Pb₂HgF₆ (lead mercury fluoride) (space group I4/mmm) by DFT-PBEsol → conventional cell volume (18 atoms) 288.1 Å³
Fe₆Co₅Ni intermetallic (space group Pmmm) by MACE-MPA-0 (machine-learned potential) → conventional cell volume 140.2 Å³, number of atoms in the cell 12